DFT results

Task: estimate the PET-MAD, on structures that it relaxed and DFT didn't result for the (201) face of orthorhombic NTi$_4$ (Cmmm) (remark: on (201), nearest to Ti).
Answer: activation energy for H$_2$O* dissociation (ML potential energies and geometries) 0.06 eV and E$_{TS}$ for H$_2$O dissociation (relaxed and evaluated with an ML potential) -0.86 eV